First-principles data

With r²SCAN, we obtain for a (101)-oriented surface of CoGdC in P42/mmc, no. 131 a surface energy γ of 1.74 J/m2. Calculations on C42H24N4 in P-1, no. 2 with HSE06 yield a calculated Eg^dir of 0.87 eV and a calculated E_gap with SO coupling of 0.85 eV. With r²SCAN, we obtain for Y2CoNi3P4 in P-4m2 a V/N of 14.2 Å^3/atom. Calculations on Y5Sb4S in I4/m, no. 87 with r2SCAN+rVV10 yield a plasma frequency of 3.17 eV, an rms Fermi velocity ⟨v_F²⟩^(1/2) of 7.21 ×10⁵ m/s, a product of electrical resistivity ρ and carrier mean free path λ of 35.6 ×10⁻¹⁶ Ω m², a smallest principal plasma frequency of 3.12 eV, a maximum Drude plasma frequency of 3.28 eV and a ρλ product along the best axis of 33.2 ×10⁻¹⁶ Ω m². With r²SCAN, we obtain for Au2Ba3 in R-3c, no. 167 a T_lum (film thickness 10 nm) of 57 %, a width of the hyperbolic region of 0.00 eV and an average interband dielectric loss factor ε″ over the 800–2500 nm band of 26. With PET-OMAD-S (machine-learned potential), we obtain for Al2Ag2Y in P4/nmm, no. 129 a compression modulus of 88 GPa. Calculations on V2MnO5 in Cmcm, no. 63 with Boltzmann equation in r2SCAN (remark: without scattering by spins) yield a κL anisotropy (max/min) at 300 K from the r²SCAN phonon BTE of 1.06, a worst-direction phonon thermal conductivity kph at 300 K (Boltzmann transport, r2SCAN) of 9.23 W/m-K and an average κL at 300 K (BTE, r2SCAN) of 9.47 W/m-K. Calculations on PuRa2NaO6 in Fm-3m, no. 225 with r²SCAN yield an electron density-of-states effective mass of 26 m₀, a NC (300 K) of 3.3e+21 cm⁻³, an energy of the next same-spin conduction band above the lowest conduction band of 0.00 eV, a hole effective mass of 7.3 m₀, an effective hole mass for density of states calculations of 13 m₀ and a hole effective density of states (Nv) at 300 K of 1.1e+21 cm⁻³.